Simulation summary

compound, space group, system, functional, SCPH phonon entropy Sph(300 K) from an ML potential with an r²SCAN correction [J/(mol K)], lowest temperature of dynamical stability from SCPH with an r2SCAN-corrected MLIP [K], anharmonicity score at 300 K for classical nuclei from SCPH with an r²SCAN-corrected ML potential
Ti3Cu2, I4/mmm, temperature: 300, "self-consistent phonons (a learned potential corrected by r²SCAN, on DFT's structure as the potential relaxed it when warm)", 156.5, 0.0, 0.23